First-principles data

Task: estimate the HSE06 result for Co2Pt2Cu3 (C2/m).
Answer: DOS within ~0.2 eV of EF 0.302 states/eV per atom, spin polarization near the Fermi level -20.74 % and largest on-site spin moment 2.393 Bohr magnetons

Q: What does r2SCAN give for AgCuHgSnTe4 (I-4) (under an applied pressure of 8 GPa)?
A: The unit cell dimension a is 6.151 Å, the unit-cell edge length c is 11.91 Å, the theoretical density is 7.375 g/cm3, the mean distance to the closest neighbouring atom is 2.549 Å, the min. Ag–1NN distance is 2.655 Å and the d_max from Ag to its first coordination shell is 2.655 Å.